DFT results

Task: estimate the DFT-r2SCAN result for Hf2TiVO8 (Pmm2) (at 3 GPa).
Answer: longest distance from Hf to its first shell of neighbours 2.180 Å and change in volume -1.608 %